First-principles data

r2SCAN meta-GGA predicts that DyCd3 (Cmcm, #63) has a ΔE_hull of 0.0 meV/atom, a N(EF) of 0.44 per eV per atom, an unrenormalised electronic heat capacity coefficient of 4.12 mJ/(mol K²) and a calculated density of 8.97 g cm⁻³.
r2SCAN meta-GGA gives Pt4Cu3 (R3) a ΔE_hull of 38 meV/atom, a crystal binding energy relative to isolated atoms of 5.05 eV/atom, a N(EF) of 0.83 per eV per atom, an unrenormalised electronic heat capacity coefficient of 13.65 mJ/(mol K²), a calculated density of 16.65 g cm⁻³ and a formation energy with SOC of -0.125 eV/atom.